## ZnInAlTeSe3 (No. 1)
r2SCAN+rVV10 results
mean Bader basin volume (Zn): 15.3 Å³
mean Bader basin volume (In): 21.4 Å³
mean Bader basin volume (Al): 6.8 Å³
mean Bader basin volume (Te): 40.8 Å³
mean Bader basin volume (Se): 34.6 Å³

## Ca3Si2O7 (Ima2)
r2SCAN meta-GGA results
mean Bader basin volume (Ca): 12.2 Å³
mean Bader basin volume (Si): 2.9 Å³
mean Bader basin volume (O): 16.8 Å³